Computed values

According to r2SCAN, HgBe3Se4 in P-43m has a cell volume (8 atoms) of 160.0 Å³ and a volume per atom of 19.99 Å³.

At the r2SCAN level, Pd2CdTe in I4/mmm shows a unit-cell volume (Z = 2) of 147.9 Å³.

At the r2SCAN+rVV10 level, Cs2AgScCl6 in Fm-3m shows a cell volume (Z = 4) of 1117 Å³.

At the r2SCAN level, Al2SeS in Pmn21 shows a cell volume of 199.0 Å³, a number of formula units Z of 2 and a volume per atom of 24.88 Å³.

At the rMS-RPBEl level, calcium molybdate in I41/amd shows a unit cell volume (Z = 4) of 380.4 Å³.

At the r2SCAN level, NiRu2Pt in Pmma shows a cell volume V (8 atoms) of 106.6 Å³ and a volume per atom of 13.32 Å³.

At the r2SCAN level, CaCu2Ga in P63/mmc shows a unit cell volume of 150.2 Å³ and a number of formula units Z of 2.

According to PET-OMAD-S (machine-learned potential), Pb4S3Te in C2/m has a volume of the unit cell (16 atoms) of 440.7 Å³.

According to PBEsol, K2Sc6Te9 in P-62m has a cell volume of 517.5 Å³ and a number of atoms in the cell of 17.

At the PET-OMat-S (machine-learned potential) level, ScAgNiSn in F-43m shows a volume of the unit cell (Z = 4) of 279.8 Å³.

According to TM, Ti3WCu2 in P4/mmm has a cell volume V of 88.65 Å³ and a number of formula units Z of 1.

According to r2SCAN, La2RuSn2 in C2/m has a volume of the conventional unit cell (Z = 4) of 549.8 Å³ and a volume per atom of 27.49 Å³.

According to r2SCAN, GdPd3 in Pm-3m has a unit-cell volume of 69.72 Å³ and a number of formula units Z of 1.

At the r2SCAN+U level, KCuNiF6 in F-43m shows a conventional cell volume of 465.5 Å³, a number of atoms in the cell of 36 and a volume per atom of 12.93 Å³.

According to PBEsol, ScTiO in P4/nmm has a volume of the unit cell of 77.91 Å³ and a number of formula units Z of 2.

According to PBE, Nb2VN3 in Pmn21 has a unit-cell volume of 122.7 Å³ and a number of atoms in the cell of 12.

According to HSE06, SrNi2Ge2 in Fmmm has a volume of the unit cell of 358.0 Å³ and a number of atoms in the cell of 20.

At the r2SCAN level, Pb2Zr2N3F3 in Pmmm shows a unit-cell volume of 150.7 Å³, a number of formula units Z of 1 and a volume per atom of 15.07 Å³.

At the r2SCAN level, Ni6SnSb in P4/mmm shows a cell volume of 100.3 Å³ and a number of formula units Z of 1.

At the LDA level, TlPbI3 in Pm-3m shows a volume of the unit cell (Z = 1) of 229.6 Å³.

According to SevenNet-0 (machine-learned potential), LiAuCl2 in R-3m has a cell volume (hexagonal axes, 12 atoms) of 299.4 Å³ and a volume per atom of 24.95 Å³.

According to r2SCAN, Zn2C3 in C2/m has a cell volume (Z = 2) of 116.1 Å³ and a volume per atom of 11.61 Å³.

According to TM, TiW in P21/m has a unit cell volume (Z = 2) of 64.12 Å³.

According to PET-OMat-S (machine-learned potential), ZnBi in Pbca has a volume of the unit cell (Z = 8) of 452.4 Å³.

At the HSE06 level, CePt2 in Fd-3m shows a unit cell volume of 467.5 Å³ and a number of formula units Z of 8.

At the LDA level, beta-indium monoselenide shows a unit cell volume of 224.3 Å³ and a number of formula units Z of 4.

At the MACE-MPA-0 (machine-learned potential) level, Mg3ZnS2Se2 in I4/mmm shows a cell volume of 304.3 Å³ and a number of atoms in the cell of 16.

According to PET-OMAD-S (machine-learned potential), HfTaW2Si4C8 in Cm has a cell volume V (Z = 2) of 384.1 Å³ and a volume per atom of 12.00 Å³.

At the PBE+U level, CsVF4 in Pmmn shows a conventional cell volume (24 atoms) of 423.8 Å³.

At the PBEsol level, TaBe2B3 in P3m1 shows a cell volume (Z = 1) of 52.50 Å³.

At the r2SCAN level, Mg2NiO4 in Cmmm shows a unit cell volume of 139.3 Å³ and a number of formula units Z of 2.

According to HSE06, V2Mo3 in R-3m has a unit cell volume (hexagonal axes) of 216.0 Å³ and a number of formula units Z of 3.